Q: What does r2SCAN+rVV10 give for GeAtBr (P3m1)?
A: The cell volume is 99.72 Å³, the number of atoms in the cell is 3 and the volume per atom is 33.24 Å³.